First-principles data

| formula | space group | system | functional | remark | result | measured |
|---|---|---|---|---|---|---|
| Sr$_{3}$Cu$_{2}$ | R-3, No. 148 | - | r2SCAN | - | C11 33.1 GPa; C12 13.7 GPa; C13 15.4 GPa; C33 42.9 GPa; C44 13.2 GPa; C14 -2.0 GPa | - |
| Cs$_{2}$EuMgSb$_{2}$ | P-4m2, No. 115 | - | r2SCAN+rVV10 | - | largest sphere-integrated spin magnetisation 6.87 Bohr magnetons | - |
| TaSe2 | P-6m2 | - | r2SCAN+rVV10 | the magnetic order is undecided | net magnetization 0.26 μ_B/atom | - |
| amorphous La2Hf2O7 | - | interstitial N, mean over sites | r2SCAN | the same calculation in HSE06 failed its lab check; a learned potential made the glass | ε(+/0) − E$_{v}$ 1.64 eV; acceptor ionization energy (0/-) 1.70 eV; ε(-/2-) − E$_{v}$ 2.34 eV; ε(2-/3-) − E$_{v}$ 1.69 eV; ε(+/-) − E$_{v}$ 1.67 eV; ε(-/3-) − E$_{v}$ 2.01 eV | - |
| pyrite-type SiN$_{2}$ | - | free carriers (electrons) | HSE06 + SOC | - | maximum S²σ/τ at room temperature 33 ×10¹⁰ W/(m K² s); maximum S²σ/τ at 600 K 100 ×10¹⁰ W/(m K² s); maximum S²σ/τ at 900 K 150 ×10¹⁰ W/(m K² s) | - |
| MgReN3 | Cc | - | r2SCAN | - | B$_{0}$ 71 GPa | - |
| Tl$_{2}$O | Immm, No. 71 | - | HSE06 | - | calculated energy gap 0.74 eV | - |
| Ga(OH)$_{3}$ | R-3, No. 148 | - | r2SCAN | - | formation energy from the elements -1.44 eV per atom | Ga(OH)3 (Im-3): formation enthalpy -964 kJ/mol (298.15 K) |